Computed values

We ran DFT (PBEsol) on In2SnSe (space group Fdd2) and found that its cell volume per atom is 32.3 Å^3/atom.